GdRhGa (C2/m) was studied in DFT-PBEsol, where its d_min(Rh–any atom) equals 2.496 Å.